{"formula": "Na4AuCd", "sg": "I422", "xc": "PBEsol", "volume of the unit cell (12 atoms) [Å³]": 321.5, "volume per atom [Å³]": 26.79}